DFT results

formula & space group & method & lowest zone-center optical phonon frequency (negative if imaginary) [cm-1] & phonon-limited basal-plane resistivity at 300 K [μΩ·cm] & phonon contribution to the c-axis resistivity at 300 K [μΩ·cm] & electron-phonon interaction constant lambda & electron mean free path at 300 K [nm] \\
\hline
Hf$_4$Ga$_2$CN & P$\bar{3}$m1, no. 164 & PBEsol & 55.68 & 24.12 & 37.20 & 0.423 & 7.978 \\